With r²SCAN, we obtain for normal spinel MgIn2O4(100) surface (a half layer of Mg termination above In2O4) a filled surface-state position with respect to the VB maximum of 0.45 eV and a mean in-plane tensile surface stress of 0.7 N/m.

With r²SCAN shifted to the HSE06 gap, we obtain for KBa2LaF8 [I-4m2] a long-wavelength refractive index of 1.49, a high-frequency relative permittivity of 2.23, an optical constant n at 589 nm of 1.50, a long-wavelength birefringence of 0.001, a birefringence at 589 nm of 0.001 and an Abbe number of 91.

Calculations on CrTaMoO6 [C2/c] with HSE yield a largest magnitude of the magnetisation integrated over one Cr-centred atomic sphere of 2.46 μ_B and a largest magnitude of the magnetisation integrated over one Mo-centred atomic sphere of 1.16 μ_B.

With r²SCAN+U, we obtain for cobalt yellow (K3Co(NO2)6) an elastic shear modulus of 15.4 GPa, a Young's modulus of elasticity of 38.7 GPa, a Poisson ratio of 0.26, a density ρ of 2.64 g/cm^3, a hydrostatic bulk modulus of 26.8 GPa and a universal anisotropy index A^U of 0.88. When it is measured, the density is 2.64 g/cm³.